Calculated properties

Calculations on orthorhombic CuTiSnS4 (Imma, no. 74) with DFT-r2SCAN yield a crystal density of 4.35 g cm⁻³.
With r²SCAN+rVV10, we obtain for rock-salt MgO(100) on monoclinic Ba2ZnO3(001) a work of separation of 0.799 J/m^2, a minimum atom–atom distance between film and substrate of 2.00 Å and a dipole potential step across the interface of 0.764 eV.
Calculations on Mg4In3Sn (P4/mmm) with PBEsol+D3(BJ) yield a formation enthalpy of -0.17 eV/atom.
With r²SCAN+rVV10, we obtain for orthorhombic AgSbSe (Pnma, no. 62) a calculated direct-gap volume deformation potential aV of -0.23 eV and an incompressibility K of 46.6 GPa.